compound	theory	work of separation [J/m²]	shortest distance across [Å]	interface dipole [eV]
La₂O₂S(01-11) [P-3m1] on top of PrSF(001) [P4/nmm]	r2SCAN+rVV10	1.04	2.42	-1.49